{"compound": "amorphous Ti73Ta14Zn13 oxide", "method": "r²SCAN+rVV10", "remark": "a learned potential made the glass", "electronic dielectric constant": 5.25, "static dielectric constant": 28.7}
{"compound": "amorphous SiBOx (Si:B = 53:47)", "method": "r²SCAN+rVV10", "remark": "a learned potential made the glass; the cells have voids", "electronic dielectric constant": 2.10, "static dielectric constant": 3.46}
{"compound": "amorphous SiBZrOx (Si:B:Zr = 53:36:11)", "method": "r²SCAN+rVV10", "remark": "a learned potential made the glass; the cells have voids", "electronic dielectric constant": 2.36, "static dielectric constant": 4.67}
{"compound": "amorphous In66Ga24Sn10 oxide", "method": "r²SCAN+rVV10", "remark": "a learned potential made the glass", "electronic dielectric constant": 4.34, "static dielectric constant": 16.5}